{"compound": "AlB2", "space_group": "P6/mmm", "method": "DFT (PBEsol)", "unit cell volume [Å³]": 25.42, "number of atoms in the cell": 3, "volume per atom [Å³]": 8.474}